Y₂PtP (space group Amm2, #38) by HSE06 hybrid DFT -> lowest optical phonon at the zone centre (negative if imaginary) 108.1 cm⁻¹
KN₂ (space group C2/m, #12) by HSE06 hybrid DFT -> sizes of the largest moments within atomic spheres (N) 0.14 μB